{"compound": "Pb2Hg2ThRa", "space_group": "P-6m2", "method": "DFT-PBEsol", "magnetic moment [μB per formula unit]": 0.00}
{"compound": "CuFrF5", "space_group": "Immm", "method": "DFT-r2SCAN", "net magnetic moment [μB per formula unit]": 0.00}
{"compound": "La4FeO8", "space_group": "Cmmm", "method": "r2SCAN+U", "magnetic moment per formula unit [μB]": 0.00}
{"compound": "GaCsSb4Si2Se12", "space_group": "Cc", "method": "r2SCAN+rVV10", "net magnetic moment [μB/formula unit]": 0.00}